DFT results

SevenNet-l3i5+D3(BJ) (machine-learned potential) predicts that BiAsSe2Te [R3m] has a cell volume (hexagonal axes) of 394.7 Å³, a number of atoms in the cell of 15 and a volume per atom of 26.31 Å³.

r2SCAN meta-GGA predicts that Hg15Cd16CoO16Se16 [P1, no. 1] has a cell volume (64 atoms) of 1363 Å³.